When K2MnF6 in Fm-3m is calculated with r²SCAN+U, the 50 K vibrational entropy is 33.3 J/(mol K), the 100 K vibrational entropy is 90.0 J/(mol K), the 200 K vibrational entropy is 184.5 J/(mol K), the 298 K vibrational entropy is 253.8 J/(mol K), the 600 K vibrational entropy is 396.0 J/(mol K) and the 1000 K vibrational entropy is 506.7 J/(mol K).
When CaNiSi3 in I4mm, #107 is calculated with r²SCAN, harmonic, the upper-to-lower edge frequency ratio of the lowest phonon band gap (r2SCAN, 1 if no gap) is 1, the zero-point energy EZP from r2SCAN phonons is 44.8 meV atom⁻¹, the phonon entropy at 298 K calculated with r2SCAN is 122.5 J/(mol K) and the CV per unit volume at 298 K (r²SCAN, harmonic) is 2.303 MJ/(m³·K).
We ran DFT-r2SCAN on Ba2Sr6Pd in Fm-3m, #225 and found that its convex hull distance ΔE_hull is 4 meV atom⁻¹, its cohesive energy is 2.27 eV/atom, its DOS(EF) is 0.69 per eV per atom, its unrenormalized Sommerfeld coefficient γ0 is 14.58 mJ/(mol K²) and its crystal density is 3.16 g/cc.
When Zr2Cu2Sn in P4/mbm, #127 is calculated with DFT-r2SCAN, the convex hull distance ΔE_hull is 44 meV atom⁻¹, the cohesive energy is 4.86 eV/atom, the DOS(EF) is 0.41 per eV per atom, the unrenormalized Sommerfeld coefficient γ0 is 4.90 mJ/(mol K²), the crystal density is 7.87 g/cc and the E_form (SOC) is -0.375 eV/atom.
We ran r²SCAN, harmonic on Zr3Al in I4/mmm, #139 and found that its upper-to-lower edge frequency ratio of the lowest phonon band gap (r2SCAN, 1 if no gap) is 1.04, its zero-point energy EZP from r2SCAN phonons is 30.7 meV atom⁻¹ and its phonon entropy at 298 K calculated with r2SCAN is 132.8 J/(mol K).
We ran r²SCAN+rVV10 on Rb3InPu3S8 in R-3m, #166 and found that its convex hull distance ΔE_hull is 34 meV atom⁻¹, its cohesive energy is 4.42 eV/atom, its DOS(EF) is 0.55 per eV per atom, its unrenormalized Sommerfeld coefficient γ0 is 19.5 mJ/(mol K²), its crystal density is 5.20 g/cc and its E_form (SOC) is -1.691 eV/atom.
We ran PBEsol+DMFT on TaW2Co in Fm-3m (remark: not the ground state) and found that its electronic specific-heat coefficient γ is 20.700 mJ/(mol K²).
We ran DFT-r2SCAN on Nb12RuAu3 in Pmmm and found that its convex hull distance ΔE_hull is 2 meV atom⁻¹, its cohesive energy is 6.02 eV/atom, its DOS(EF) is 1.13 per eV per atom, its unrenormalized Sommerfeld coefficient γ0 is 42.6 mJ/(mol K²), its crystal density is 10.67 g/cc and its E_form (SOC) is -0.190 eV/atom.
When La2Ni4Sn3Sb in P-4m2, #115 is calculated with DFT-r2SCAN, the convex hull distance ΔE_hull is 55 meV atom⁻¹, the cohesive energy is 4.47 eV/atom, the DOS(EF) is 0.58 per eV per atom, the unrenormalized Sommerfeld coefficient γ0 is 13.7 mJ/(mol K²), the crystal density is 8.09 g/cc and the E_form (SOC) is -0.594 eV/atom.
When Nb2RhIr3 in Cmmm, #65 is calculated with DFT-r2SCAN, the convex hull distance ΔE_hull is 3 meV atom⁻¹, the cohesive energy is 7.24 eV/atom, the DOS(EF) is 0.51 per eV per atom, the unrenormalized Sommerfeld coefficient γ0 is 7.14 mJ/(mol K²), the crystal density is 15.81 g/cc and the E_form (SOC) is -0.626 eV/atom.
We ran r²SCAN+U on Ca2Ni2O5 in Pbam and found that its convex hull distance ΔE_hull is 98 meV atom⁻¹, its DOS(EF) is 0.25 per eV per atom, its unrenormalized Sommerfeld coefficient γ0 is 5.31 mJ/(mol K²) and its crystal density is 4.60 g/cc.
We ran DFT-r2SCAN on Ti6ON2 in P-31m, #162 and found that its convex hull distance ΔE_hull is 15 meV atom⁻¹, its cohesive energy is 6.12 eV/atom, its DOS(EF) is 0.67 per eV per atom, its unrenormalized Sommerfeld coefficient γ0 is 14.31 mJ/(mol K²) and its crystal density is 4.99 g/cc.
We ran DFT-r2SCAN on Mn2Fe in I4/mmm, #139 and found that its convex hull distance ΔE_hull is 50 meV atom⁻¹, its cohesive energy is 3.66 eV/atom, its DOS(EF) is 0.72 per eV per atom, its unrenormalized Sommerfeld coefficient γ0 is 5.07 mJ/(mol K²) and its crystal density is 7.06 g/cc.
When CsHg(SO4)2 in P-3, #147 is calculated with DFT-r2SCAN, the convex hull distance ΔE_hull is 77 meV atom⁻¹, the cohesive energy is 3.80 eV/atom, the DOS(EF) is 0.41 per eV per atom, the unrenormalized Sommerfeld coefficient γ0 is 11.6 mJ/(mol K²), the crystal density is 4.39 g/cc and the E_form (SOC) is -1.318 eV/atom.
When CeNi2Sn2 in I4/mmm, #139 is calculated with DFT-r2SCAN, the convex hull distance ΔE_hull is 64 meV atom⁻¹, the cohesive energy is 4.44 eV/atom, the DOS(EF) is 0.79 per eV per atom, the unrenormalized Sommerfeld coefficient γ0 is 9.30 mJ/(mol K²), the crystal density is 8.05 g/cc and the E_form (SOC) is -0.476 eV/atom. When CeNi2Sn2 (CaBe2Ge2 type, P4/nmm) is measured, the Sommerfeld coefficient is 250 mJ/(mol K²) (heat capacity).
We ran DFT-r2SCAN on CaCu6Sb2 in P4/mmm and found that its convex hull distance ΔE_hull is 96 meV atom⁻¹, its cohesive energy is 3.56 eV/atom, its DOS(EF) is 0.31 per eV per atom, its unrenormalized Sommerfeld coefficient γ0 is 6.48 mJ/(mol K²), its crystal density is 7.04 g/cc and its E_form (SOC) is -0.167 eV/atom.
We ran PBEsol+DMFT on ZrTaCo in Fmmm, #69 and found that its electronic specific-heat coefficient γ is 7.671 mJ/(mol K²).
We ran DFT-r2SCAN on CaMg3Au in P21/m, #11 and found that its convex hull distance ΔE_hull is 50 meV atom⁻¹, its cohesive energy is 2.50 eV/atom, its DOS(EF) is 0.52 per eV per atom, its unrenormalized Sommerfeld coefficient γ0 is 6.10 mJ/(mol K²), its crystal density is 4.31 g/cc and its E_form (SOC) is -0.382 eV/atom.
We ran DFT-r2SCAN on Ni67Ca16W5P12 glass (remark: a learned potential made the glass) and found that its Fermi-level density of states is 0.74 per eV per atom and its bare electronic specific heat coefficient is 2.0 ×10⁻⁴ k_B/K per atom.
We ran r²SCAN+rVV10 on Tl3InS2 in C2/m, #12 and found that its convex hull distance ΔE_hull is 72 meV atom⁻¹, its cohesive energy is 3.05 eV/atom, its DOS(EF) is 0.09 per eV per atom, its unrenormalized Sommerfeld coefficient γ0 is 1.26 mJ/(mol K²), its crystal density is 7.67 g/cc and its E_form (SOC) is -0.351 eV/atom.
We ran r²SCAN+rVV10, harmonic on Ga7AlBi8 in F-43m, #216 and found that its upper-to-lower edge frequency ratio of the lowest phonon band gap (r2SCAN, 1 if no gap) is 1.47, its zero-point energy EZP from r2SCAN phonons is 23.3 meV atom⁻¹ and its phonon entropy at 298 K calculated with r2SCAN is 699 J/(mol K).
We ran DFT-r2SCAN on MgTi2CoIr2Al2 in P-4m2, #115 and found that its convex hull distance ΔE_hull is 38 meV atom⁻¹, its cohesive energy is 5.43 eV/atom, its DOS(EF) is 0.42 per eV per atom, its unrenormalized Sommerfeld coefficient γ0 is 7.92 mJ/(mol K²), its crystal density is 8.96 g/cc and its E_form (SOC) is -0.775 eV/atom.
When Hf3ZrCu2 in P4mm, #99 is calculated with DFT-r2SCAN, the convex hull distance ΔE_hull is 0.0 meV atom⁻¹, the cohesive energy is 5.58 eV/atom, the DOS(EF) is 0.47 per eV per atom, the unrenormalized Sommerfeld coefficient γ0 is 6.60 mJ/(mol K²), the crystal density is 11.15 g/cc and the E_form (SOC) is -0.151 eV/atom.
We ran a learned potential, harmonic, on a structure that the potential relaxed and DFT didn't on NaSrAsO4 in P31c, #159 and found that its upper-to-lower edge frequency ratio of the lowest phonon band gap (machine-learning potential, 1 if no gap) is 1.17, its zero-point vibrational energy (ZPVE) from a machine-learning interatomic potential is 65.7 meV atom⁻¹ and its MLIP vibrational entropy S_vib at 298 K is 163.1 J/(mol K).
When LiYRuH6 in F-43m (element: Li) is calculated with a learned potential, harmonic, at constant volume, on a structure that the potential relaxed and DFT didn't, the harmonic heat capacity at 298 K by a learned potential is 107.1 J/(mol K).
When Fe3RuSi4 in Im-3m is calculated with DFT-r2SCAN, the linear CTE α_avg (300 K) is 8.481 ×10⁻⁶ K⁻¹, the Grüneisen γ(300 K) is 2.084, the constant-pressure heat capacity at 300 K is 173.20 J/(mol K) and the entropy at 298.15 K is 163.04 J/(mol K).
When Y3Zn3Ge2 in Cmcm is calculated with DFT-r2SCAN, the convex hull distance ΔE_hull is 64 meV atom⁻¹, the cohesive energy is 3.73 eV/atom, the DOS(EF) is 0.43 per eV per atom, the unrenormalized Sommerfeld coefficient γ0 is 8.16 mJ/(mol K²) and the crystal density is 5.91 g/cc.
We ran DFT-r2SCAN on Lu2AlSi2 in Immm, #71 and found that its convex hull distance ΔE_hull is 0.0 meV atom⁻¹, its cohesive energy is 5.05 eV/atom, its DOS(EF) is 0.44 per eV per atom, its unrenormalized Sommerfeld coefficient γ0 is 5.20 mJ/(mol K²) and its crystal density is 7.62 g/cc.
We ran r²SCAN+rVV10 on Ag2ScAlSe4 in Pmn21 and found that its 50 K vibrational entropy is 68.8 J/(mol K), its 100 K vibrational entropy is 144.0 J/(mol K), its 200 K vibrational entropy is 252.0 J/(mol K), its 298 K vibrational entropy is 324.0 J/(mol K), its 600 K vibrational entropy is 458.4 J/(mol K) and its 1000 K vibrational entropy is 559.2 J/(mol K).
When RaYbAgSe3 in Cmcm is calculated with r²SCAN+rVV10, the cohesive energy is 4.18 eV/atom, the DOS(EF) is 0.46 per eV per atom, the unrenormalized Sommerfeld coefficient γ0 is 6.48 mJ/(mol K²), the crystal density is 7.54 g/cc and the E_form (SOC) is -1.658 eV/atom.
When TiVRu2 in Fm-3m is calculated with DFT-r2SCAN, the convex hull distance ΔE_hull is 38 meV atom⁻¹, the cohesive energy is 6.03 eV/atom, the DOS(EF) is 0.72 per eV per atom, the unrenormalized Sommerfeld coefficient γ0 is 6.76 mJ/(mol K²) and the crystal density is 9.00 g/cc.
We ran DFT-r2SCAN on C12A7 electride (Ca6Al7O16) in I-43d, #220 and found that its 50 K vibrational entropy is 17 J/(mol K), its 100 K vibrational entropy is 99 J/(mol K), its 200 K vibrational entropy is 310 J/(mol K), its 298 K vibrational entropy is 496 J/(mol K), its 600 K vibrational entropy is 914 J/(mol K) and its 1000 K vibrational entropy is 1262 J/(mol K).